First-principles data

tetragonal Ag2AlSn (space group P4/mmm, tetragonal)
functional: r²SCAN
zz component of the Sn electric-field-gradient tensor in its principal axis system: 9.38 ×10²¹ V/m²
Sn-site field-gradient asymmetry parameter: 0.00

orthorhombic ordered K0.5Li0.5NpSe2 (space group Cmcm, orthorhombic)
functional: r²SCAN+rVV10
mean energy of the filled selenium 4p states measured from the valence band edge: -2.99 eV